DFT results

compound & symmetry & case & theory & site-exchange energy for two neighboring atoms [eV] \\
\hline
Mo1 O2 V1 & Pc, #7 & Mo/V site exchange, charge: 0 & r²SCAN+U & 1.15 \\
Cl16 Hg3 Tl10 & I4/m, #87 & Hg_Tl + Tl_Hg antisite pair, charge: 0 & r²SCAN+rVV10 & 1.52 \\
C14 MgCo$_{2}$ & - & Co_Mg + Mg_Co antisite pair, charge: 0 & r2SCAN & 1.18 \\
monoclinic BaBiO3 & C2/m & Ba and Bi on each other's sites, charge: 0 & r2SCAN & 1.86 \\
C1 Ca1 O5 Te1 & Pbca, #61 & Ca_Te + Te_Ca antisite pair, charge: 0 & r2SCAN & 2.06 \\